DFT results

| compound | space group | theory | result |
|---|---|---|---|
| LiBaSF | P4/nmm, tetragonal | r2SCAN | electric field gradient Vzz at Li 0.045 ×10²¹ V/m²; EFG asymmetry parameter η at the Li site 0.00; magnitude of e²qQ/h at the Li site 0.043 MHz; maximum lithium nuclear quadrupole resonance (NQR) frequency 0.022 MHz; electric field gradient Vzz at Ba 1.55 ×10²¹ V/m²; EFG asymmetry parameter η at the Ba site 0.00 |
| Ni3CuC | Pm-3m, cubic | r2SCAN | electric field gradient Vzz at Ni 3.68 ×10²¹ V/m²; EFG asymmetry parameter η at the Ni site 0.00; magnitude of e²qQ/h at the Ni site 14.4 MHz; maximum nickel nuclear quadrupole resonance (NQR) frequency 7.21 MHz; electric field gradient Vzz at Cu 0.00 ×10²¹ V/m²; electric field gradient Vzz at C 0.00 ×10²¹ V/m² |
| Ca3Mn4Si4 | I-43m, cubic | r2SCAN | electric field gradient Vzz at Ca -4.51 ×10²¹ V/m²; EFG asymmetry parameter η at the Ca site 0.05; magnitude of e²qQ/h at the Ca site 4.45 MHz; maximum calcium nuclear quadrupole resonance (NQR) frequency 0.953 MHz; electric field gradient Vzz at Mn -3.59 ×10²¹ V/m²; EFG asymmetry parameter η at the Mn site 0.92 |
| Dy2Al3Si2 | C2/m | r2SCAN | electric field gradient Vzz at Si 2.01 ×10²¹ V/m²; EFG asymmetry parameter η at the Si site 0.61 |
| CsScVF6 | Imma, orthorhombic | r2SCAN+U | electric field gradient Vzz at Cs -1.58 ×10²¹ V/m²; EFG asymmetry parameter η at the Cs site 0.88; magnitude of e²qQ/h at the Cs site 0.131 MHz; maximum cesium nuclear quadrupole resonance (NQR) frequency 0.026 MHz; electric field gradient Vzz at Sc 2.63 ×10²¹ V/m²; EFG asymmetry parameter η at the Sc site 0.37 |
| NbRuPd | Cmcm | r2SCAN | electric field gradient Vzz at Nb 1.28 ×10²¹ V/m²; EFG asymmetry parameter η at the Nb site 0.39; magnitude of e²qQ/h at the Nb site 9.91 MHz; maximum niobium nuclear quadrupole resonance (NQR) frequency 1.63 MHz; electric field gradient Vzz at Ru -5.55 ×10²¹ V/m²; EFG asymmetry parameter η at the Ru site 0.53 |
| Ti3Rh2Zn | P-3m1, trigonal | r2SCAN | electric field gradient Vzz at Rh 2.24 ×10²¹ V/m²; EFG asymmetry parameter η at the Rh site 0.00; electric field gradient Vzz at Zn -1.72 ×10²¹ V/m²; EFG asymmetry parameter η at the Zn site 0.00; magnitude of e²qQ/h at the Zn site 5.06 MHz; maximum zinc nuclear quadrupole resonance (NQR) frequency 1.52 MHz |
| CsK2Sc(PO4)2 | P-3m1 | r2SCAN | electric field gradient Vzz at Cs -0.27 ×10²¹ V/m²; EFG asymmetry parameter η at the Cs site 0.00; magnitude of e²qQ/h at the Cs site 0.022 MHz; maximum cesium nuclear quadrupole resonance (NQR) frequency 0.005 MHz; electric field gradient Vzz at K 0.31 ×10²¹ V/m²; EFG asymmetry parameter η at the K site 0.00 |
| BaBiTaO6 | P-31c, trigonal | r2SCAN | electric field gradient Vzz at Ba -3.26 ×10²¹ V/m²; EFG asymmetry parameter η at the Ba site 0.00; magnitude of e²qQ/h at the Ba site 18.6 MHz; maximum barium nuclear quadrupole resonance (NQR) frequency 9.29 MHz; electric field gradient Vzz at Bi 4.97 ×10²¹ V/m²; EFG asymmetry parameter η at the Bi site 0.00 |
| C18H10Cl2N2O2 | P-1, triclinic | r2SCAN+rVV10 | electric field gradient Vzz at O -13.6 ×10²¹ V/m²; EFG asymmetry parameter η at the O site 0.45; magnitude of e²qQ/h at the O site 8.41 MHz; maximum oxygen nuclear quadrupole resonance (NQR) frequency 2.43 MHz; electric field gradient Vzz at N -5.94 ×10²¹ V/m²; EFG asymmetry parameter η at the N site 0.47 |
| MoRuP | P-62m, hexagonal | r2SCAN | electric field gradient Vzz at Mo -9.33 ×10²¹ V/m²; EFG asymmetry parameter η at the Mo site 0.79; magnitude of e²qQ/h at the Mo site 4.96 MHz; maximum molybdenum nuclear quadrupole resonance (NQR) frequency 1.36 MHz; electric field gradient Vzz at Ru -4.77 ×10²¹ V/m²; EFG asymmetry parameter η at the Ru site 0.07 |
| Pt5GaSn | P4/mmm, tetragonal | r2SCAN | electric field gradient Vzz at Ga -1.24 ×10²¹ V/m²; EFG asymmetry parameter η at the Ga site 0.00; magnitude of e²qQ/h at the Ga site 5.11 MHz; maximum gallium nuclear quadrupole resonance (NQR) frequency 2.56 MHz; electric field gradient Vzz at Sn -8.49 ×10²¹ V/m²; EFG asymmetry parameter η at the Sn site 0.00 |
| FeCo6Ni | Amm2 | r2SCAN | electric field gradient Vzz at Fe 0.59 ×10²¹ V/m²; EFG asymmetry parameter η at the Fe site 0.96; electric field gradient Vzz at Ni 1.02 ×10²¹ V/m²; EFG asymmetry parameter η at the Ni site 0.44; magnitude of e²qQ/h at the Ni site 4.00 MHz; maximum nickel nuclear quadrupole resonance (NQR) frequency 2.06 MHz |
| Mn3Fe | Amm2, orthorhombic | r2SCAN | electric field gradient Vzz at Fe 4.19 ×10²¹ V/m²; EFG asymmetry parameter η at the Fe site 0.49 |
| Cs8Ga11Cl | R-3c, rhombohedral | r2SCAN | electric field gradient Vzz at Cl 0.68 ×10²¹ V/m²; EFG asymmetry parameter η at the Cl site 0.00; magnitude of e²qQ/h at the Cl site 1.34 MHz; maximum chlorine nuclear quadrupole resonance (NQR) frequency 0.670 MHz |
| Cs2Ba3I8 | C2/m, monoclinic | r2SCAN+rVV10 | electric field gradient Vzz at Cs -1.86 ×10²¹ V/m²; EFG asymmetry parameter η at the Cs site 0.08; magnitude of e²qQ/h at the Cs site 0.154 MHz; maximum cesium nuclear quadrupole resonance (NQR) frequency 0.033 MHz |